First-principles data

Formula, Symmetry, Theory, Result
Al₂SeO₆, P4₂/mnm, r²SCAN, cell volume V (18 atoms) 159.8 Å³
Sr4CaMg5, P4/mmm, r²SCAN, volume of the conventional unit cell 358.3 Å³; number of formula units Z 1; volume per atom 35.83 Å³